With r²SCAN+rVV10, we obtain for Cs3BaCd2Cl9 [No. 164] an electron band mass of 0.42 mₑ.
With DFT (PBEsol), we obtain for PbLaKSeTe2 [No. 63] (remark: doubtful) an electron band mass of 1.04 mₑ.
Calculations on BaLaAs2S6 [P21/c] with r²SCAN+rVV10 yield an electron band mass of 1.00 mₑ.
With r²SCAN+U, we obtain for NaPbFeO4 [No. 26] an electron band mass of 0.34 mₑ.
Calculations on PtSnO4 [P2/m] with r2SCAN meta-GGA yield an electron band mass of 0.45 mₑ.
With r²SCAN+rVV10, we obtain for C3H8NO6PZn [No. 14] an electron band mass of 0.96 mₑ.
Calculations on MnMo2S4 [No. 12] with r2SCAN meta-GGA yield an electron band mass of 2.20 mₑ.
With DFT (PBEsol), we obtain for BaPdO3 [No. 186] an electron band mass of 1.50 mₑ.
With r2SCAN meta-GGA, we obtain for InClF2 [No. 136] an electron band mass of 0.45 mₑ.
With GAM, we obtain for Ba2OTe [No. 129] (-2% biaxial strain in the (001) plane) an electron band mass of 0.40 mₑ.
With r²SCAN+rVV10, we obtain for MnTa2S6 [No. 12] an electron band mass of 2.70 mₑ.
With DFT-LDA, we obtain for In2PbCl2Br2 [No. 12] (remark: doubtful: it relaxed to a cell whose proportions differ from the given one's by over 8%) an electron band mass of 0.57 mₑ.
With r²SCAN+D3(BJ), we obtain for SrCd2As2O8 [R-3] an electron band mass of 0.30 mₑ.
Calculations on SrPuCl4 [No. 15] with r²SCAN+rVV10 yield an electron band mass of 2.30 mₑ.
With HSE06 hybrid DFT, we obtain for MgPbP2 [No. 122] an electron band mass of 0.11 mₑ.
Calculations on Li7NbO6 [No. 146] (-1% biaxial strain in the (11-20) plane) with DFT (PBEsol) (remark: doubtful) yield an electron band mass of 2.52 mₑ.
With r²SCAN+rVV10, we obtain for B3N3H6Cl6 [No. 62] an electron band mass of 0.96 mₑ.
Calculations on C5FeO5 [C2/c] (at 1 GPa) with r²SCAN+rVV10 yield an electron band mass of 3.53 mₑ.
With TASK, we obtain for C16H22Se8 [No. 2] (remark: doubtful) an electron band mass of 0.75 mₑ.
With r2SCAN meta-GGA, we obtain for BaMgP2O7 [No. 14] an electron band mass of 0.53 mₑ.
Calculations on Rb2U3HfO12 [R-3m] with r2SCAN meta-GGA yield an electron band mass of 17.00 mₑ.
Calculations on C10H16O5 [No. 1] with r²SCAN+rVV10 yield an electron band mass of 1.20 mₑ.
With r2SCAN meta-GGA, we obtain for ZnBeCr4S8 [No. 216] an electron band mass of 1.00 mₑ.
Calculations on BaAg2GeS4 [No. 121] with r2SCAN meta-GGA yield an electron band mass of 0.24 mₑ.